Simulation summary

When CaEu5Zn4Ga2 (space group I4/mmm) is calculated with r²SCAN, the excess enthalpy over a mechanical mixture of P4/mmm Ca3Zn2Ga and P4/mmm Eu3Zn2Ga is -2.264 meV per atom, the VRH Poisson's ratio is 0.246, the polycrystalline longitudinal sound velocity is 3.250 km/s, the vt (polycrystal) is 1.885 km/s and the elastic-constant Debye temperature TD is 211.1 K.